First-principles data

We ran r2SCAN+rVV10 on monoclinic Rb2Sc2US6 [C2/m] and found that its unit-cell volume (22 atoms) is 597.7 Å³ and its volume per atom is 27.17 Å³.
We ran HSE06+D3 on Ag2SiSeS2 [Cmc21] and found that its unit-cell volume is 520.1 Å³ and its number of atoms in the cell is 24.
We ran DFT-r2SCAN on rhombohedral Sr2CuO2Br [R-3m] and found that its unit-cell volume (hexagonal axes) is 400.9 Å³ and its number of atoms in the cell is 18.
When hexagonal Sr2MgAlB3O9 [P63/m] is calculated with DFT-r2SCAN, the unit-cell volume (32 atoms) is 328.0 Å³.
We ran r2SCAN+rVV10 on hexagonal Y6IrTe2 [P-62m] and found that its unit-cell volume (Z = 1) is 240.1 Å³.
When CoIn4 [Pm-3m] is calculated with rVV10, the unit-cell volume (5 atoms) is 128.2 Å³.
When orthorhombic CaLaIn4 [Imm2] is calculated with PET-OMat-S (machine-learned potential), the unit-cell volume (Z = 2) is 338.9 Å³.
We ran DFT (LDA) on trigonal Sn2GeSe6 [P-31m] and found that its unit-cell volume (9 atoms) is 214.5 Å³ and its volume per atom is 23.83 Å³.
We ran DFT-PBEsol on tetragonal Ag3AsS4 [I-42m] and found that its unit-cell volume (16 atoms) is 350.0 Å³.
We ran r2SCAN+rVV10 on rhombohedral Pb2Sb2STe4 [R3m] and found that its unit-cell volume (hexagonal axes, 27 atoms) is 873.8 Å³.
When tetragonal HfCoNiIn [I-4m2] is calculated with DFT-r2SCAN, the unit-cell volume (Z = 2) is 122.6 Å³.
When rhombohedral Fe2P [R-3m] is calculated with DFT-r2SCAN, the unit-cell volume (hexagonal axes) is 114.8 Å³ and the number of atoms in the cell is 9.
When Fe6RhPt [P4/mmm] is calculated with DFT-r2SCAN, the unit-cell volume is 102.5 Å³, the number of formula units Z is 1 and the volume per atom is 12.81 Å³.
When tetragonal Cd4TeSe2S [P-42m] is calculated with Stillinger-Weber (force field), the unit-cell volume is 227.4 Å³ and the number of formula units Z is 1.
When monoclinic NaLi4InO4 [P2/c] is calculated with r2SCAN+rVV10, the unit-cell volume is 190.6 Å³ and the number of formula units Z is 2.
We ran MEAM (force field) on rhombohedral Ni3Cu [R-3m] and found that its unit-cell volume (hexagonal axes, 12 atoms) is 133.5 Å³.
We ran r2SCAN+D4 on tetragonal Ca2CdZn2Te5 [I-4m2] and found that its unit-cell volume (Z = 2) is 702.9 Å³.
When PtRh4Au4 [I4/mmm] is calculated with DFT-HSE06 (remark: doubtful), the unit-cell volume (18 atoms) is 283.2 Å³ and the volume per atom is 15.73 Å³.
When orthorhombic Ag2Ga [Cmc21] is calculated with DFT-r2SCAN, the unit-cell volume (Z = 8) is 406.3 Å³ and the volume per atom is 16.93 Å³.
When rhombohedral AuCu4 [R-3m] is calculated with MACE-MPA-0 (machine-learned potential), the unit-cell volume (hexagonal axes) is 204.1 Å³, the number of formula units Z is 3 and the volume per atom is 13.60 Å³.
We ran vdW-DF-cx on hexagonal MoSeTe [P63mc] and found that its unit-cell volume is 136.5 Å³ and its number of atoms in the cell is 6.
We ran DFT-PBEsol on ZnSnP2 [P-4m2] and found that its unit-cell volume (Z = 1) is 89.10 Å³ and its volume per atom is 22.27 Å³.
We ran MACE-MPA-0 (machine-learned potential) on rhombohedral LiTaSe3 [R3c] and found that its unit-cell volume (hexagonal axes) is 672.2 Å³, its number of atoms in the cell is 30 and its volume per atom is 22.41 Å³.
When monoclinic Y2PdAu3Zn10 [Cm] is calculated with PET-MAD-S 1.6 (machine-learned potential), the unit-cell volume (Z = 2) is 559.9 Å³.